Q: What does r²SCAN give for aluminum orthophosphate (space group No. 4)?
A: The splitting of the top two valence bands is 0.06 eV.

Task: estimate the r²SCAN result for substitutional Li on the Cd site in double perovskite Ba<sub>2</sub>CdO<sub>6</sub>W (1 in 4).
Answer: lattice constant a 8.325 Å, average distance from the dopant site to its 6 nearest neighbors 2.242 Å and atomic volume change ΔΩ/Ω$_0$ -1.354 %